Simulation summary

Ca5Bi3 in P63/mcm was studied in HSE06, where its calculated energy gap equals 0.00 eV.
Within r²SCAN with HSE06 band edges, Na_i in alpha-quartz SiO2 (remark: further charges may be stable) is found to have a number of unpaired electrons (q = +1) of 0.00 and a number of unpaired electrons (q = 0) of 1.
Within r2SCAN, Ni2Pt3 in C2/m, monoclinic is found to have a magnetization M of 0.59 μB per atom.
C12H6O2Br4 in C2, monoclinic was studied in r²SCAN+rVV10, where its ΔE(VB1–VB2) equals 0.70 eV.
Al4GeSiO10 in Amm2 was studied in r²SCAN+D3(BJ), where its ε∞ (isotropic average) equals 3.060 and its mean long-wavelength refractive index equals 1.749.
Rb3MnIn3Br8 in R-3m was studied in HSE06, where its calculated minimum direct band gap equals 3.67 eV.
LiVF6 in C2/m, monoclinic (uniaxial strain ∥ [001]: -1.2%) was studied in r2SCAN, where its static relative permittivity equals 7.3.
Within r2SCAN, ScPd2Al2 in C2/m, monoclinic is found to have a zz component of the Sc electric-field-gradient tensor in its principal axis system of 6.03 ×10²¹ V/m², an EFG asymmetry parameter η at the Sc site of 0.14, a Sc quadrupolar coupling constant CQ (absolute value) of 32.1 MHz, a highest NQR transition frequency for Sc of 6.87 MHz, a zz component of the Pd electric-field-gradient tensor in its principal axis system of -3.42 ×10²¹ V/m² and an EFG asymmetry parameter η at the Pd site of 0.87.
A (1 1 0) slab of Li4Ga3Si3O12Br in P-43n, cubic (top layer a half-occupied layer of Li2Br, then O, from the bulk band edges) was studied in HSE06, where its surface IP equals 8.59 eV.
Within r2SCAN, MnRh5Zn4 in P4/mmm, tetragonal is found to have a heat of formation of -0.44 eV atom⁻¹.
Within LDA, InAl3P3Sb in P3m1, trigonal is found to have a V/N of 23.1 Å3/atom.
Sr4P in Pm-3m, cubic was studied in r²SCAN+rVV10, where its interband imaginary permittivity ε″ at 0.5 eV equals 21, its interband imaginary permittivity ε″ at 0.75 eV equals 21, its interband imaginary permittivity ε″ at 1 eV equals 15, its interband imaginary permittivity ε″ at 1.25 eV equals 16, its interband imaginary permittivity ε″ at 1.5 eV equals 8.2 and its interband imaginary permittivity ε″ at 2 eV equals 6.0.